Zn4HgSSe4 [#119] was studied in r²SCAN, where its electron effective mass equals 0.11 electron masses.